Computed values

According to r2SCAN+rVV10, orthorhombic Si2BiO3 in Cmcm has an E_f of -1.08 eV/atom.
According to DFT (r2SCAN), orthorhombic Pb3S4 in Pbam has an E_f of -0.46 eV/atom.
At the BLYP level, orthorhombic LaRhO3 shows an E_f of -2.23 eV/atom.
According to PET-OMat-S (machine-learned potential), hexagonal BaNiS3 in P63/mmc has an E_f of -0.91 eV/atom.
At the rev-vdW-DF2 level, In2TeSe in P-6m2 (P-6m2 order with 0% unlike pairs) shows an E_f of -0.37 eV/atom.
At the r2SCAN+rVV10 level, TlBr2F in C2/m shows an E_f of -1.03 eV/atom.
At the DFT-LDA level, rhombohedral SrMgTe2 in R-3m shows an E_f of -1.35 eV/atom.
At the DFT (PBEsol) level, tetragonal Nb5In2Te2 in I4/mmm shows an E_f of -0.16 eV/atom.
At the DFT (r2SCAN) level, monoclinic Ta3W in Cm shows an E_f of -0.03 eV/atom.
At the r2SCAN+rVV10 level, KLiTeI6 in P312 shows an E_f of -0.72 eV/atom.
At the DFT (r2SCAN) level, monoclinic ZrTiGe2O8 in P2/c (2 + 2 superlattice) shows an E_f of -2.63 eV/atom.
According to DFT-LDA, TiSe2Br2 in C2/m (remark: doubtful: it includes the strain energy of another functional's geometry) has an E_f of -1.09 eV/atom.
At the DFT (r2SCAN) level, cubic Ti2MnRu in Fm-3m shows an E_f of -0.46 eV/atom.
At the r2SCAN+rVV10 level, monoclinic K2ScNpSe4 in P2/m shows an E_f of -1.83 eV/atom.
At the DFT (r2SCAN) level, cubic LaY31Ag32 in Im-3m shows an E_f of -0.32 eV/atom.
According to hybrid DFT (HSE06), Mg8Si7PoF48 in R-3 has an E_f of -3.39 eV/atom.
At the DFT (r2SCAN) level, cubic WIr7 in Fm-3m shows an E_f of -0.15 eV/atom.
At the r2SCAN+U level, orthorhombic Sr2VMoO6 in Fmm2 shows an E_f of -2.79 eV/atom.
According to DFT (r2SCAN), orthorhombic Zr11Fe4Zn9 in Cmmm has an E_f of -0.23 eV/atom.
At the AM05 level, Heusler Pd2HfAl in Fm-3m shows an E_f of -0.83 eV/atom.
At the DFT (r2SCAN) level, NiSn in P63/mmc shows an E_f of -0.21 eV/atom. In experiments on NiSn (phase not stated), the formation enthalpy is -62.7 kJ/mol (298 K).
At the r2SCAN+U level, rhombohedral Mn2Sn(PO4)3 in R-3c shows an E_f of -2.23 eV/atom.
At the DFT (r2SCAN) level, tetragonal SrZnGaGe2 in I-4m2 shows an E_f of -0.35 eV/atom.
At the r2SCAN+rVV10 level, LaAuSe in P63/mmc shows an E_f of -1.48 eV/atom.